Calculated properties

Compound	Symmetry	Theory	Result
Pd2RhTe6	C2/m	r²SCAN+rVV10	minimum rhodium–tellurium bond distance d_min 2.64 Å; minimum palladium–tellurium bond distance d_min 2.67 Å
I6K2LiTl3	C2/m	r²SCAN+rVV10	minimum lithium–iodine bond distance d_min 3.07 Å; minimum potassium–iodine bond distance d_min 3.44 Å; minimum thallium–iodine bond distance d_min 3.44 Å